Hf3Ni2CuAl3 (space group P-62m) by r2SCAN => absorptive part of the interband relative permittivity at 0.5 eV 20, absorptive part of the interband relative permittivity at 0.75 eV 46, absorptive part of the interband relative permittivity at 1 eV 35, absorptive part of the interband relative permittivity at 1.25 eV 39, absorptive part of the interband relative permittivity at 1.5 eV 31, absorptive part of the interband relative permittivity at 2 eV 29
RbY10O10 (space group I4/mmm) by r²SCAN+rVV10 => magnetic moment 0.00 μB per atom
tetragonal Sr2PdPt4Ge3 (space group P-4m2) by r2SCAN => mean atomic volume 19.7 Å³/atom
monoclinic Mg2ZnNiO4 (space group P2/m) by r²SCAN+U => ΔE_hull 35 meV atom⁻¹, ρ 5.25 g/cm3
tetragonal Sr2MgCu4Ge3 (space group P-4m2) by r2SCAN => Mg quadrupolar coupling constant C_Q (absolute value) 4.68 MHz, maximum magnesium nuclear quadrupole resonance (NQR) frequency 1.40 MHz
trigonal W3MoS3Se5 (space group P3m1), at 3 GPa by r²SCAN+D3(BJ) => dilatation ΔV/V -5.131 %
tetragonal Sr4SbAsO (space group I4mm), conduction electrons by r²SCAN+SOC => peak τ-scaled power factor σS²/τ at 900 K under the constraint abs(S) ≥ 100 μV K⁻¹ 13 ×10¹⁰ W/(m K² s)
RhAg2F8 (space group C2/m), (100) surface, 4.8 Å film by r2SCAN (remark: doubtful) => WF 7.27 eV
monoclinic Co3(C2O4)(SeO3)2 (space group C2/m) by r²SCAN+U shifted to the HSE06 gap => refractive index n along [010] at λ = 589 nm 1.83, refractive index at 3° from [001] at a wavelength of 589 nm 1.84, refractive index at 589 nm nearly normal to the bc plane 2.01
trigonal NaCaGdF6 (space group P3) by HSE06 => theoretical E_gap 9.79 eV
FeIr7 (space group Fm-3m) by LDA (remark: not the ground state; doubtful) => mean atomic volume 13.5 Å³/atom
wurtzite-derived BeSiN2 by r2SCAN (remark: signs depend on the cell's orientation) => bare electronic contribution to r33 0.09 pm/V, bare electronic contribution to r13 0.24 pm/V, bare electronic contribution to r23 0.23 pm/V, bare electronic contribution to r51 0.24 pm/V, bare electronic contribution to r42 0.22 pm/V
TbPt4In (space group F-43m), (111) surface, ending in half a plane of In over Pt by r2SCAN => WF 4.15 eV
trigonal VW3S4Te4 (space group P3m1) by LDA => density of states within about 0.4 eV of the Fermi energy 0.476 states/eV per atom, spin polarisation in the vicinity of the Fermi level -1.02 %
tetragonal LiSrAgGeS4 (space group I-4) by r2SCAN => effective mass of electrons 0.49 m_e
hexagonal Zr6NiGa2 (space group P-62m) by HSE06 => density of states within about 0.4 eV of the Fermi energy 0.836 states/eV per atom, highest zone-center phonon frequency of the computed cell 221.9 cm-1